DFT results

Mn3Ni7Ge2 in I4/mmm; r²SCAN; N_3d(EF) of Mn in states/(eV·Mn atom): 0.14; N_3d(EF) of Ni in states/(eV·Ni atom): 0.48; N_4s(EF) of Ge in states/(eV·Ge atom): 0.054; N_4p(EF) of Ge in states/(eV·Ge atom): 0.23
Y-Ni-Zn compound Y2Ni2Zn15 in R-3m; r²SCAN; N_4d(EF) of Y in states/(eV·Y atom): 1.19; N_3d(EF) of Ni in states/(eV·Ni atom): 0.87; N_3d(EF) of Zn in states/(eV·Zn atom): 0.011
SrNi6Zn6 in Immm; r²SCAN; N_4d(EF) of Sr in states/(eV·Sr atom): 0.44; N_3d(EF) of Ni in states/(eV·Ni atom): 0.65; N_3d(EF) of Zn in states/(eV·Zn atom): 0.011
manganese aluminum silicide Mn3Al2Si3 in P-1; r²SCAN; N_3d(EF) of Mn in states/(eV·Mn atom): 0.59; N_3p(EF) of Al in states/(eV·Al atom): 0.085; N_3p(EF) of Si in states/(eV·Si atom): 0.090
SrIr3Ga4 in P4/mmm; r²SCAN; N_4d(EF) of Sr in states/(eV·Sr atom): 0.20; N_5d(EF) of Ir in states/(eV·Ir atom): 0.55; N_4s(EF) of Ga in states/(eV·Ga atom): 0.041; N_4p(EF) of Ga in states/(eV·Ga atom): 0.32
Mg-Pd-Sn compound Mg3Pd4Sn in I4/mmm; r²SCAN; N_4d(EF) of Pd in states/(eV·Pd atom): 0.22; N_5s(EF) of Sn in states/(eV·Sn atom): 0.088; N_5p(EF) of Sn in states/(eV·Sn atom): 0.61
V-Ru-Pt compound VRu2Pt in P4/mmm; r²SCAN; N_3d(EF) of V in states/(eV·V atom): 0.60; N_4d(EF) of Ru in states/(eV·Ru atom): 0.95; N_5d(EF) of Pt in states/(eV·Pt atom): 0.31
NiGa3 in Pnma; r²SCAN; N_3d(EF) of Ni in states/(eV·Ni atom): 0.33; N_4s(EF) of Ga in states/(eV·Ga atom): 0.065; N_4p(EF) of Ga in states/(eV·Ga atom): 0.18
Y-Ni-Al compound YNiAl in P-62m; r²SCAN; N_4d(EF) of Y in states/(eV·Y atom): 0.87; N_3d(EF) of Ni in states/(eV·Ni atom): 0.50; N_3p(EF) of Al in states/(eV·Al atom): 0.67
Lu-Au-Sn compound Lu2Au2Sn in P42/mnm; r²SCAN; N_5d(EF) of Lu in states/(eV·Lu atom): 0.35; N_4f(EF) of Lu in states/(eV·Lu atom): 0.001; N_5d(EF) of Au in states/(eV·Au atom): 0.034; N_5s(EF) of Sn in states/(eV·Sn atom): 0.024; N_5p(EF) of Sn in states/(eV·Sn atom): 0.22
Ba2Rh3IrO12 in R3m; r²SCAN; N_5d(EF) of Ba in states/(eV·Ba atom): 0.056; N_4d(EF) of Rh in states/(eV·Rh atom): 0.79; N_5d(EF) of Ir in states/(eV·Ir atom): 1.26; N_2p(EF) of O in states/(eV·O atom): 0.31
Ca-Rh-Ga compound Ca4Rh9Ga5 in R-3m; r²SCAN; N_3d(EF) of Ca in states/(eV·Ca atom): 0.20; N_4d(EF) of Rh in states/(eV·Rh atom): 0.67; N_4s(EF) of Ga in states/(eV·Ga atom): 0.067; N_4p(EF) of Ga in states/(eV·Ga atom): 0.31
yttrium rhodium boride YRh12B6 in R-3m; r²SCAN; N_4d(EF) of Y in states/(eV·Y atom): 0.36; N_4d(EF) of Rh in states/(eV·Rh atom): 0.98; N_2p(EF) of B in states/(eV·B atom): 0.13
LaZn2Ga2 in P4/nmm; r²SCAN; N_5d(EF) of La in states/(eV·La atom): 0.51; N_4f(EF) of La in states/(eV·La atom): 0.084; N_3d(EF) of Zn in states/(eV·Zn atom): 0.013; N_4s(EF) of Ga in states/(eV·Ga atom): 0.032; N_4p(EF) of Ga in states/(eV·Ga atom): 0.30
strontium copper phosphide Sr3Cu6P5 in Pmmn; r²SCAN; N_4d(EF) of Sr in states/(eV·Sr atom): 0.16; N_3d(EF) of Cu in states/(eV·Cu atom): 0.19; N_3p(EF) of P in states/(eV·P atom): 0.51
uranium hafnium nitride UHfN2 in R-3m; r²SCAN; N_6d(EF) of U in states/(eV·U atom): 0.26; N_5f(EF) of U in states/(eV·U atom): 0.70; N_5d(EF) of Hf in states/(eV·Hf atom): 0.22; N_2p(EF) of N in states/(eV·N atom): 0.047
zirconium arsenide Zr3As in P42/n; r²SCAN; N_4d(EF) of Zr in states/(eV·Zr atom): 0.78; N_4s(EF) of As in states/(eV·As atom): 0.008; N_4p(EF) of As in states/(eV·As atom): 0.084
Zr-Pd-Zn compound Zr8Pd3Zn in P4/mmm; r²SCAN; N_4d(EF) of Zr in states/(eV·Zr atom): 0.63; N_4d(EF) of Pd in states/(eV·Pd atom): 0.22; N_3d(EF) of Zn in states/(eV·Zn atom): 0.011
V2MoGe in P42/mmc; r²SCAN; N_3d(EF) of V in states/(eV·V atom): 0.55; N_4d(EF) of Mo in states/(eV·Mo atom): 0.27; N_4s(EF) of Ge in states/(eV·Ge atom): 0.006; N_4p(EF) of Ge in states/(eV·Ge atom): 0.067
Y-Mg-Rh-Cu compound Y4MgRh2Cu in P4/mmm; r²SCAN; N_4d(EF) of Y in states/(eV·Y atom): 0.69; N_4d(EF) of Rh in states/(eV·Rh atom): 0.34; N_3d(EF) of Cu in states/(eV·Cu atom): 0.091
nickel indium nitride Ni6In2N in P4/mmm; r²SCAN; N_3d(EF) of Ni in states/(eV·Ni atom): 0.85; N_5s(EF) of In in states/(eV·In atom): 0.059; N_5p(EF) of In in states/(eV·In atom): 0.17; N_2p(EF) of N in states/(eV·N atom): 0.43
Ag2(SO4)F in C2; r2SCAN+rVV10; N_4d(EF) of Ag in states/(eV·Ag atom): 1.34; N_3p(EF) of S in states/(eV·S atom): 0.016; N_2p(EF) of O in states/(eV·O atom): 0.36; N_2p(EF) of F in states/(eV·F atom): 0.69
Pd-Cu-Au compound Pd4CuAu4 in I4/mmm; r²SCAN; N_4d(EF) of Pd in states/(eV·Pd atom): 0.75; N_3d(EF) of Cu in states/(eV·Cu atom): 0.10; N_5d(EF) of Au in states/(eV·Au atom): 0.17
Ta3NbC2As2 in P3m1; r²SCAN; N_5d(EF) of Ta in states/(eV·Ta atom): 0.44; N_4d(EF) of Nb in states/(eV·Nb atom): 0.54; N_2p(EF) of C in states/(eV·C atom): 0.074; N_4s(EF) of As in states/(eV·As atom): 0.014; N_4p(EF) of As in states/(eV·As atom): 0.15
La-Rh-Au compound La5RhAu2 in Pbam; r²SCAN; N_5d(EF) of La in states/(eV·La atom): 1.14; N_4f(EF) of La in states/(eV·La atom): 0.13; N_4d(EF) of Rh in states/(eV·Rh atom): 0.18; N_5d(EF) of Au in states/(eV·Au atom): 0.064
Mg3Pd4Ga7 in C2/m; r²SCAN; N_4d(EF) of Pd in states/(eV·Pd atom): 0.17; N_4s(EF) of Ga in states/(eV·Ga atom): 0.074; N_4p(EF) of Ga in states/(eV·Ga atom): 0.35
ScNi3B2 in Imma; r²SCAN; N_3d(EF) of Sc in states/(eV·Sc atom): 0.57; N_3d(EF) of Ni in states/(eV·Ni atom): 0.61; N_2p(EF) of B in states/(eV·B atom): 0.24
Sr-Pd-Ag compound Sr3Pd2Ag3 in Cmcm; r²SCAN; N_4d(EF) of Sr in states/(eV·Sr atom): 0.41; N_4d(EF) of Pd in states/(eV·Pd atom): 0.13; N_4d(EF) of Ag in states/(eV·Ag atom): 0.028
Ti4Mo2Ge3C3 in C2/c; r²SCAN; N_3d(EF) of Ti in states/(eV·Ti atom): 0.77; N_4d(EF) of Mo in states/(eV·Mo atom): 0.76; N_4s(EF) of Ge in states/(eV·Ge atom): 0.024; N_4p(EF) of Ge in states/(eV·Ge atom): 0.23; N_2p(EF) of C in states/(eV·C atom): 0.076
CoAuSe2 in P63/mmc; r²SCAN; N_3d(EF) of Co in states/(eV·Co atom): 0.090; N_5d(EF) of Au in states/(eV·Au atom): 0.012; N_4p(EF) of Se in states/(eV·Se atom): 0.053
strontium calcium germanide Sr2Ca3Ge4 in P21/c; r²SCAN; N_4d(EF) of Sr in states/(eV·Sr atom): 0.62; N_3d(EF) of Ca in states/(eV·Ca atom): 0.52; N_4s(EF) of Ge in states/(eV·Ge atom): 0.006; N_4p(EF) of Ge in states/(eV·Ge atom): 1.06
Sr-Ir-Sn compound Sr2IrSn2 in C2/m; r²SCAN; N_4d(EF) of Sr in states/(eV·Sr atom): 0.43; N_5d(EF) of Ir in states/(eV·Ir atom): 0.61; N_5s(EF) of Sn in states/(eV·Sn atom): 0.031; N_5p(EF) of Sn in states/(eV·Sn atom): 0.55